Calculated properties

Formula & Symmetry & Method & Remark & Result \\
\hline
ScAlIn2O6 & Cm & MACE-MPA-0 (machine-learned potential) & doubtful: this method may have relaxed the cell to another structure than the given one & unit cell volume (Z = 2) 259.6 Å³ \\
Sc3GaN2 & No. 194 & GGA-PBEsol & - & unit cell volume (12 atoms) 168.2 Å³ \\
La4NiPt3Sn2 & Cm & MACE-MPA-0 (machine-learned potential) & - & unit cell volume (20 atoms) 498.9 Å³ \\
α-magnesium orthogermanate & - & r²SCAN & - & unit cell volume (Z = 4) 303.5 Å³ \\